DFT results

r²SCAN+rVV10 predicts that Ac1 Br6 Y1 (#174) has a total spin moment of 0.00 μB per formula unit.
rev-vdW-DF2 predicts that VGe2Bi (R3m) (remark: another spin order may be lower) has a total spin moment of 1.43 μB per formula unit.
PBE+U predicts that Mn2TiVO6 (P-1) has a total spin moment of 0.00 μB per formula unit.
DFT (PBE) gives La2SnO2S3 (C2/m) a total spin moment of 0.00 μB per formula unit.
r²SCAN+rVV10 gives F12 H3 O2 Pd2 (#2) a total spin moment of 1.00 μB per formula unit.
r2SCAN meta-GGA predicts that As1 Ir1 P1 (#14) has a total spin moment of 0.00 μB per formula unit.
HSEsol predicts that Na2 O6 Ti1 U1 (#146) has a total spin moment of 0.00 μB per formula unit.
r2SCAN meta-GGA gives KCuRuF6 (C2) a total spin moment of 2.00 μB per formula unit.
r²SCAN+rVV10 predicts that Pb3 S4 Sr1 (#166) has a total spin moment of 0.00 μB per formula unit.
r2SCAN meta-GGA predicts that B1 Ga1 Ta3 (#63) has a total spin moment of 0.00 μB per formula unit.
r²SCAN+rVV10 predicts that Sr1 Te4 Y2 (#122) has a total spin moment of 0.00 μB per formula unit.
HSE06 hybrid DFT predicts that Cr2 Hf2 N6 Nb1 Ta1 (#5) (remark: another spin order may be lower) has a total spin moment of 5.83 μB per formula unit.